Co2OF3 (Imma) by DFT (r2SCAN) → net magnetic moment 1.00 μB per formula unit
GePBr$_7$ (R3) by r2SCAN+rVV10 → total magnetization 0.00 μB per formula unit
NiRh$_2$ (Immm) by DFT (r2SCAN) → net magnetic moment 1.72 μB/formula unit
Al$_2$Si$_4$O$_{10}$(O$_2$) (P-1) by r2SCAN+rVV10 → net magnetic moment 0.00 μB per formula unit
W$_3$VSe$_8$ (P-6m2) by DFT (LDA) → total magnetic moment 0.74 μB per formula unit
SmRh$_2$B$_2$C (I4/mmm) by BEEF-vdW (remark: other calculations of this phase find no net moment) → magnetic moment 5.33 μB/formula unit
Cr$_2$MnB$_3$ (Cmcm) by DFT (PBE) → total spin moment 1.78 μB/formula unit
In$_5$P$_{18}$ (P3m1) by r2SCAN+rVV10 → magnetic moment 0.00 μB per formula unit
stannite-type CZGS by hybrid DFT (HSE06) → magnetic moment 0.00 μB per formula unit
Ba$_2$CuO$_2$Br (R-3m) by optB86b-vdW → net magnetic moment 0.00 μB/formula unit
CoFeS$_2$ (Aem2) by r2SCAN+rVV10 → total spin moment 0.00 μB per formula unit
Fe$_2$GaV$_3$O$_{12}$ (P-1) by r2SCAN+U → magnetic moment 0.00 μB per formula unit